Computed values

AlMo5O9 in P-3, no. 147 / r2SCAN+U / shear modulus of elasticity: 77 GPa / Young's modulus E: 205 GPa
W3Al4Ge2 in C2 / r2SCAN (remark: metallic, and in good metals electrons carry most of the heat) / Pugh ratio (K/G): 1.69 / vl: 5.75 km/s / sound velocity vT (shear mode): 3.31 km/s / mean acoustic wave velocity: 3.67 km/s / θD: 444 K / κL,min: 1.1 W/(m·K)